Simulation summary

At the DFT (r2SCAN) level, C1 F2 N2 Sr2 (space group P-3m1) (at 300 K) shows a volumetric heat capacity at constant volume of 1.94 MJ/(m³ K).

According to DFT (r2SCAN), MgMo2O7 (space group P21/c) (at 300 K) has a volumetric heat capacity at constant volume of 1.91 MJ/(m³ K).

At the DFT (r2SCAN) level, Ba3 C3 N3 Rh1 (space group P63/m) (at 300 K) shows a volumetric heat capacity at constant volume of 1.48 MJ/(m³ K).

According to DFT (r2SCAN), La3AgO6 (space group P2/m) (at 300 K) has a volumetric heat capacity at constant volume of 2.25 MJ/(m³ K) and a cubic force at classical thermal amplitudes (% of harmonic) of 15.

At the DFT (r2SCAN) level, Ca1 O3 (space group Aea2) (at 300 K) shows a volumetric heat capacity at constant volume of 2.63 MJ/(m³ K).